Simulation summary

1. In9Cu3SrBa2 [Fmm2]: HSE06 (remark: doubtful: it includes the strain energy of another functional's geometry) formation energy -0.4 eV/atom
2. Sn2Ga3FeSc3 [P-62m]: r2SCAN + spin-orbit coupling scandium orbital moment m_orb for S ∥ a -0.001 Bohr magnetons
3. Mg3GeN [Pm-3m]: r²SCAN site-averaged Ge spin moment (incl. induced contributions) 0.30 Bohr magnetons
4. Ni5Zn [P-62m]: MACE-MPA-0 (machine-learned potential) compression modulus 173 GPa